We ran r2SCAN meta-GGA on Er2CuGe6 (erbium copper germanide) (space group #38) and found that its reflectivity at 450 nm is 60 %, its reflectivity at 550 nm is 63 %, its reflectivity at 633 nm is 64 % and its reflectivity at 650 nm is 64 %.
We ran r²SCAN+rVV10 on W (110) bonded to Ti-terminated Ti2SC (0001) and found that its work of interfacial separation per unit area is 4.93 J/m^2, its adhesion energy Wad (capped at twice the metal's surface energy) is 4.93 J/m^2, its angle of contact is 75 deg and its interfacial spacing d is 2.39 Å.
We ran r²SCAN+D3(BJ) on PdSnTe3S (space group #8) (remark: doubtful) and found that its mean atomic volume is 25 Å³/atom.
When the Sc-Co-Pt-Sn compound ScCoPtSn (space group #216) is calculated with r2SCAN meta-GGA, the average Bader volume of Sc is 10.1 Å3, the average Bader volume of Co is 14.7 Å3, the average Bader volume of Pt is 23.4 Å3 and the average Bader volume of Sn is 18.3 Å3.
When the Mn-Ni-Ir compound MnNiIr2 (space group #119) is calculated with r2SCAN meta-GGA, the product of resistivity and electron mean free path along the least favourable axis is 15.7 ×10⁻¹⁶ Ω m².
When the La-Zn compound LaZn4 (space group #139) is calculated with r2SCAN meta-GGA, the interband contribution to ε2 at 3 eV is 7.3 and the interband contribution to ε2 at 5 eV is 7.9.
We ran r²SCAN+rVV10 on Rb2PdI6 (space group Fm-3m) and found that its Rb 4p orbital occupancy per atom is 6.0, its rubidium 4p band centre (filled states only, Fermi level at zero) is -10.31 eV, its Pd 4d orbital occupancy per atom is 8.9, its palladium 4d band centre (filled states only, Fermi level at zero) is -3.69 eV, its I 5p orbital occupancy per atom is 5.3 and its iodine 5p band centre (filled states only, Fermi level at zero) is -1.75 eV.
We ran r2SCAN meta-GGA on RbTlMgF4 (rubidium thallium magnesium fluoride) (space group #107) and found that its mean onsite force constant of the rubidium atoms is 46 N/m, its mean onsite force constant of the thallium atoms is 41 N/m, its mean onsite force constant of the magnesium atoms is 186 N/m and its mean onsite force constant of the fluorine atoms is 78 N/m.
When Y5C3P (space group P2/m) is calculated with r2SCAN meta-GGA, the magnetic moment is 0.0 μ_B/atom.
We ran r2SCAN meta-GGA on InAlRuO6 (space group P-31c) and found that its bulk modulus B0 is 182 GPa.
When Pu3Na3TeS8 (space group #166) is calculated with r2SCAN meta-GGA, the n-type DOS effective mass is 19 m0, the effective conduction band density of states (300 K) is 2.1e+21 cm⁻³, the energy separation to the next conduction band of the same spin is 0.00 eV, the energy offset to the CBM of the other spin channel is 0.27 eV, the effective hole mass for density of states calculations is 20 m0 and the NV (300 K) is 2.3e+21 cm⁻³.
When Np2H2IBr3 (space group #156) is calculated with r²SCAN+rVV10, the dNN(Np–H) is 2.31 Å, the dNN(Np–Br) is 3.01 Å and the dNN(H–I) is 3.15 Å.